Calculated properties

| formula | space group | method | result |
|---|---|---|---|
| Mn<sub>4</sub>CAs<sub>2</sub> | P-62m | GGA-PBE | unit-cell volume (21 atoms) 255.8 Å³; volume per atom 12.18 Å³ |
| ScYO2 | R-3m | MACE-MPA-0 (machine-learned potential) | unit-cell volume (hexagonal axes) 193.2 Å³; number of formula units Z 3 |